| crystal | space group | system | method | remark | result |
|---|---|---|---|---|---|
| MoSr$_3$S$_6$ | P2$_1$/c | - | r²SCAN | - | formation energy -1.52 eV per atom |
| PdFe$_4$Ta | F-43m | - | r²SCAN | - | formation energy -0.08 eV per atom |
| InGa3As4 | P-43m | self-trapped hole | r²SCAN+rVV10 | no self-trapped carrier was found | trapping energy 0.00 eV |
| Pd$_5$HfAs | P4/mmm | - | r²SCAN | - | absorption of a small sphere in water (400 to 700 nm) 12 μm²/μm³; absorption of a small sphere in water (700 to 1350 nm) 3.1 μm²/μm³ |